Calculated properties

r2SCAN+rVV10 run on P63/mmc SrIn2P2(0001) on R-3m KLaTe2(0001) finished: work of separation = 0.20 J m⁻², shortest interfacial contact distance = 3.42 angstrom, dipole-induced potential shift at the interface = 1.53 eV